First-principles data

When C34H44 (P-1) is calculated with r2SCAN+rVV10 shifted to the HSE06 gap, the refractive index at long wavelengths is 1.85, the electronic permittivity is 3.42, the refractive index at 589 nm is 2.30, the birefringence at long wavelengths is 0.501, the birefringence at 589 nm is 1.300 and the onset of direct absorption at 1 per μm is 2.08 eV. We ran r²SCAN on Sc2AsBi (R-3m) and found that its density of states within about 0.4 eV of the Fermi level is 0.218 states/eV per atom. When a (001)-oriented Dy4Ni3Ga surface (Pmm2) is calculated with the study of adsorption in the RPA (on RPBE's orbitals and structures), the energy of CO on one atom less that at its best other site, in the RPA is 0.26 eV. When Ba2Sr2Fe4O11 (Cmmm) is calculated with r2SCAN+U, the states at the Fermi level per eV per atom of its element (Ba 5d) is 0.002, the states at the Fermi level per eV per atom of its element (Sr 4d) is 0.004, the states at the Fermi level per eV per atom of its element (Fe 3d) is 0.11 and the states at the Fermi level per eV per atom of its element (O 2p) is 0.11. When a (100)-oriented Sr2Pt2In surface (C2/c) (film thickness 9.9 Å) is calculated with GGA-PBEsol, the density of states within about 0.2 eV of the Fermi level is 0.516 states/eV per atom. When Li2MgZrSe2S2 (P2/m) is calculated with AM05, the hole mass (harmonic mean over directions) is 0.489 m_e. We ran r2SCAN+rVV10 on K2PtCl4(111) [P4/mmm] on top of La2GeI2(0001) [R-3m] and found that its work of separation is 0.135 J/m², its shortest distance across is 3.38 Å and its interface dipole is 0.156 eV. When the 99Ru Mössbauer spectrum of Ni5RuRh6 (Cmmm) is calculated with r²SCAN, the isomer shift against Ru metal (Ru) is -0.04 mm/s, the quadrupole coupling (Ru) is -0.05 mm/s, the field gradient Vzz (Ru) is -0.61 ×10²¹ V/m² and the field gradient's asymmetry (Ru) is 0.78.